DFT results

DFT (r2SCAN) predicts that NaZnAl2N3 [P63/mmc] has an E_form of -0.7 eV/atom.